- Zr$_5$NbRu$_4$ (space group P4/mmm, no. 123): DFT-r2SCAN imaginary part of the dielectric constant due to interband transitions at 0.5 eV 58, imaginary part of the dielectric constant due to interband transitions at 0.75 eV 51, imaginary part of the dielectric constant due to interband transitions at 1 eV 36, imaginary part of the dielectric constant due to interband transitions at 1.25 eV 32, imaginary part of the dielectric constant due to interband transitions at 1.5 eV 26, imaginary part of the dielectric constant due to interband transitions at 2 eV 24
- LaRhIr2Al4 (space group R-3m): DFT-r2SCAN Drude plasma frequency 4.15 eV, Fermi-surface rms average of v$_F$ 5.74 ×10⁵ m/s, interconnect figure of merit ρλ 17.6 ×10⁻¹⁶ Ω m², minimum plasma energy ħω_p 2.17 eV, maximum plasma frequency 4.85 eV, product of resistivity and electron mean free path along the most favourable axis 13.1 ×10⁻¹⁶ Ω m²
- TiV13Co2 (space group Cm), far pair: DFT (LDA) electronic density of states near the Fermi level (within about 0.4 eV) 1.368 states/eV per atom
- Fe$_2$F$_5$·2H$_2$O (space group C2/c, no. 15): r2SCAN+U principal component of the electric field gradient at the oxygen site -16.1 ×10²¹ V/m², asymmetry parameter η of the O EFG tensor 0.60, O quadrupolar coupling constant C$_Q$ (absolute value) 9.95 MHz, highest nuclear quadrupole resonance frequency of oxygen 2.81 MHz
- La2MgAu4Sn3 (space group P-4m2): DFT-r2SCAN first-neighbor distance r(Au–Sn) 2.65 Å, first-neighbor distance r(Mg–Au) 2.74 Å, first-neighbor distance r(La–Sn) 3.43 Å
- Si$_2$CN$_4$ (space group Aea2, no. 41): DFT-HSE06 calculated bandgap 5.77 eV
- 2-manganese tetraphosphide, Vac$_{P}$, site 2i at 0.3 0.65 0.42, in the growth that favours it most: r2SCAN with HSE06 band edges (remark: further charges may be stable) formation energy for E$_F$ in the middle of the band gap 2.39 eV
- CaPd$_4$Zn$_2$Al (space group R$\bar{3}$m, no. 166): DFT-r2SCAN L* 82, CIELAB a* (+ red, − green) 0.00, b* 11, CIE 1976 a,b chroma 11
- AcCuUS$_5$ (space group C2/c, no. 15): r2SCAN+rVV10 energy above the convex hull 150 meV atom⁻¹, cohesive energy per atom 5.12 eV/atom, density ρ 5.92 g/cm3, ΔH$_f$ (incl. SOC) -1.468 eV/atom
- BiRhO$_3$ (space group Cmcm, no. 63): DFT-r2SCAN number of electrons in occupied 6s states per Bi atom 1.8, Bi 6s-band center vs. VBM (occupied states) -9.46 eV, number of electrons in occupied 6p states per Bi atom 1.3, Bi 6p-band center vs. VBM (occupied states) -5.06 eV, number of electrons in occupied 4d states per Rh atom 7.3, Rh 4d-band center vs. VBM (occupied states) -2.63 eV
- CrB-type tantalum monoboride, (150) face: DFT-r2SCAN surface energy per unit area 3.68 J m-2
- Sc2HfN3 (space group P-3m1): DFT-r2SCAN G 181 GPa, E-modulus 431 GPa, Poisson's ratio ν 0.19, density ρ 7.52 g/cm3, bulk modulus 232 GPa, A$_U$ 0.00
- Cd$_2$P$_6$O$_{17}$ (space group P2$_1$/c, no. 14), C$_{O}$, site 2a at 0 0 0: r2SCAN with HSE06 band edges (remark: By its imaginary polar vibration the perfect crystal would distort at 0 K, and these numbers are for the undistorted form) transition level ε(2+/+) measured from the VBM 1.36 eV, transition level ε(2+/+) measured down from the CBM 5.08 eV, transition level ε(+/0) measured from the VBM 1.93 eV, transition level ε(+/0) measured down from the CBM 4.51 eV, transition level ε(0/-) measured from the VBM 3.57 eV, transition level ε(0/-) measured down from the CBM 2.87 eV
- Zr$_4$CoBi$_2$ (space group I4/mcm, no. 140): DFT-r2SCAN (remark: metallic, and in good metals electrons carry most of the heat) bulk-to-shear modulus ratio 1.68, compressional wave velocity 4.21 km/s, transverse wave speed c$_T$ 2.42 km/s, average speed of sound 2.69 km/s, Debye temp. 281 K, minimum lattice thermal conductivity κ$_{min}$ 0.62 W/(m·K)
- non-crystalline Ge$_{36}$Te$_{42}$Se$_{22}$: r2SCAN+rVV10 (remark: a learned potential made the glass) vibrational specific heat (harmonic, T = 500 K) 0.253 kJ/(kg K), vibrational specific heat (harmonic, T = 600 K) 0.254 kJ/(kg K)
- In3GaAlAs5 (space group R3m): DFT-r2SCAN (remark: without LO-TO splitting) highest optical phonon frequency at Γ 365 1/cm